Calculated properties

We ran DFT-r2SCAN on La4Rh7P6 (Im-3m) and found that its average QTAIM atomic volume of La is 18.6 Å^3, its average QTAIM atomic volume of Rh is 17.2 Å^3 and its average QTAIM atomic volume of P is 17.9 Å^3.